DFT-HSE06 gives Mg2ZnO3 [P4/mmm] a net magnetic moment of 0.00 μB/formula unit.